Within MACE-MPA-0 (machine-learned potential), Hf2Rh2Au intermetallic in P4/mbm, No. 127 is found to have a unit cell volume (Z = 2) of 178.6 Å³.